r2SCAN+rVV10 with HSE06 band edges gives an In2Se3-tet/PtO2 heterobilayer (remark: this method failed a lab check: barrier for holes) a valence band lineup (PtO2 measured from In2Se3-tet) of -2.56 eV. r2SCAN+rVV10 with HSE06 band edges gives Mo0.75W0.25Te2 on HfS2 (remark: unreliable, as it has next to no gap; this method failed a lab check: barrier for holes) a valence band lineup (HfS2 measured from Mo0.75W0.25Te2) of -1.764 eV. r2SCAN+rVV10 with HSE06 band edges gives a MoTe2/ZrS3 heterobilayer (remark: this method failed a lab check: barrier for holes) a valence band lineup (ZrS3 measured from MoTe2) of -1.502 eV. r2SCAN+rVV10 with HSE06 band edges gives Mo0.5W0.5Se2 on HfS2 (remark: this method failed a lab check: barrier for holes) a valence band lineup (HfS2 measured from Mo0.5W0.5Se2) of -1.415 eV. r2SCAN+rVV10 with HSE06 band edges gives MoS2 on PbI2 (remark: this method failed a lab check: barrier for holes) a valence band lineup (PbI2 measured from MoS2) of -0.559 eV. r2SCAN+rVV10 with HSE06 band edges predicts that a PtTe2/Mo0.5W0.5Se2 heterobilayer (remark: this method failed a lab check: barrier for holes) has a valence band lineup (Mo0.5W0.5Se2 measured from PtTe2) of -0.889 eV. r2SCAN+rVV10 with HSE06 band edges gives a HfS3/WSSe heterobilayer (remark: this method failed a lab check: barrier for holes) a valence band lineup (WSSe measured from HfS3) of 1.299 eV. r2SCAN+rVV10 with HSE06 band edges predicts that a HfS2/GeSe heterobilayer (remark: unreliable, as it has next to no gap; this method failed a lab check: barrier for holes) has a valence band lineup (GeSe measured from HfS2) of 1.648 eV.